Calculated properties

We ran r²SCAN on Ba3(BO3)As in P63/mmc and found that its highest phonon frequency is 1244 cm-1, its highest longitudinal phonon frequency at gamma is 1240 cm-1, its mean phonon frequency is 316 cm-1, its Debye temperature of the mean phonon frequency is 606 K, its widest phonon gap is 303 cm-1 and its zero point energy is 58.7 meV/atom.
When Rh2CoAl in Fm-3m is calculated with rMS-RPBEl, the net magnetic moment is 0.60 μB per atom.
When Mg2HfZrIr2Ga2 in P-4m2 is calculated with revTPSS, the density of states within about 0.2 eV of the Fermi level is 0.415 states/eV per atom.
When H-phase Ti2AlN (-1% axial strain in the [1-100] direction) is calculated with PBEsol, the lowest optical phonon at the zone centre (negative if imaginary) is 105.7 cm⁻¹.